Within r2SCAN, hexagonal CrAs (P6₃/mmc, No. 194) is found to have a Cr-3d N(EF) per eV per Cr atom of 0.48, an As-4s N(EF) per eV per As atom of 0.015 and an As-4p N(EF) per eV per As atom of 0.13.

Sr2Mg3AgSn4 (P-4m2) was studied in r2SCAN, where its Sr-4d N(EF) per eV per Sr atom equals 0.28, its Ag-4d N(EF) per eV per Ag atom equals 0.076, its Sn-5s N(EF) per eV per Sn atom equals 0.032 and its Sn-5p N(EF) per eV per Sn atom equals 0.45.

Within r2SCAN, monoclinic Ba₂Au₇Ga₂ (C2/m, No. 12) is found to have a Ba-5d N(EF) per eV per Ba atom of 0.38, an Au-5d N(EF) per eV per Au atom of 0.049, a Ga-4s N(EF) per eV per Ga atom of 0.071 and a Ga-4p N(EF) per eV per Ga atom of 0.49.

tetragonal LaCuAl₆ (P4/mmm, No. 123) was studied in r2SCAN, where its La-5d N(EF) per eV per La atom equals 0.30, its La-4f N(EF) per eV per La atom equals 0.14, its Cu-3d N(EF) per eV per Cu atom equals 0.057 and its Al-3p N(EF) per eV per Al atom equals 0.16.

Within r2SCAN+rVV10, cubic Y₄Sb₃ (I4̄3d, No. 220) is found to have an Y-4d N(EF) per eV per Y atom of 0.93, a Sb-5s N(EF) per eV per Sb atom of 0.007 and a Sb-5p N(EF) per eV per Sb atom of 0.073.

Within r2SCAN, tetragonal La₂Au₄Al₃Sn (P4̄m2, No. 115) is found to have a La-5d N(EF) per eV per La atom of 0.95, a La-4f N(EF) per eV per La atom of 0.11, an Au-5d N(EF) per eV per Au atom of 0.11, an Al-3p N(EF) per eV per Al atom of 0.44, a Sn-5s N(EF) per eV per Sn atom of 0.060 and a Sn-5p N(EF) per eV per Sn atom of 0.28.

Within r2SCAN, rhombohedral Sc₆NbO₁₂ (R3̄, No. 148) is found to have a Sc-3d N(EF) per eV per Sc atom of 0.043, a Nb-4d N(EF) per eV per Nb atom of 0.034 and an O-2p N(EF) per eV per O atom of 0.65.

cubic VCr₂Ru (F4̄3m, No. 216) was studied in r2SCAN, where its V-3d N(EF) per eV per V atom equals 0.47, its Cr-3d N(EF) per eV per Cr atom equals 0.79 and its Ru-4d N(EF) per eV per Ru atom equals 1.23.

Within r2SCAN, Sr2Ni3CuSn4 (P-4m2) is found to have a Sr-4d N(EF) per eV per Sr atom of 0.44, a Ni-3d N(EF) per eV per Ni atom of 0.54, a Cu-3d N(EF) per eV per Cu atom of 0.12, a Sn-5s N(EF) per eV per Sn atom of 0.035 and a Sn-5p N(EF) per eV per Sn atom of 0.45.

Within r2SCAN, tetragonal La₃Pd₂Si₂N₃ (I4/mmm, No. 139) is found to have a La-5d N(EF) per eV per La atom of 0.46, a La-4f N(EF) per eV per La atom of 0.084, a Pd-4d N(EF) per eV per Pd atom of 0.43, a Si-3p N(EF) per eV per Si atom of 0.39 and a N-2p N(EF) per eV per N atom of 0.099.

Within r2SCAN, orthorhombic Y₂Ni₂Ge₃ (Cmcm, No. 63) is found to have an Y-4d N(EF) per eV per Y atom of 0.50, a Ni-3d N(EF) per eV per Ni atom of 0.63, a Ge-4s N(EF) per eV per Ge atom of 0.017 and a Ge-4p N(EF) per eV per Ge atom of 0.25.

Within r2SCAN, hexagonal YAuZn₄ (P6̄m2, No. 187) is found to have an Y-4d N(EF) per eV per Y atom of 0.85, an Au-5d N(EF) per eV per Au atom of 0.065 and a Zn-3d N(EF) per eV per Zn atom of 0.007.

Within r2SCAN, tetragonal BaAu₄Ge₃ (P4/mmm, No. 123) is found to have a Ba-5d N(EF) per eV per Ba atom of 0.41, an Au-5d N(EF) per eV per Au atom of 0.14, a Ge-4s N(EF) per eV per Ge atom of 0.086 and a Ge-4p N(EF) per eV per Ge atom of 0.53.

orthorhombic Ag₃Au₈In₂ (Cmmm, No. 65) was studied in r2SCAN, where its Ag-4d N(EF) per eV per Ag atom equals 0.036, its Au-5d N(EF) per eV per Au atom equals 0.079, its In-5s N(EF) per eV per In atom equals 0.11 and its In-5p N(EF) per eV per In atom equals 0.54.

Within r2SCAN, monoclinic Ag₅In (C2/m, No. 12) is found to have an Ag-4d N(EF) per eV per Ag atom of 0.044, an In-5s N(EF) per eV per In atom of 0.11 and an In-5p N(EF) per eV per In atom of 0.54.

orthorhombic Mn₅SiC (Cmcm, No. 63) was studied in r2SCAN, where its Mn-3d N(EF) per eV per Mn atom equals 0.65, its Si-3p N(EF) per eV per Si atom equals 0.17 and its C-2p N(EF) per eV per C atom equals 0.15.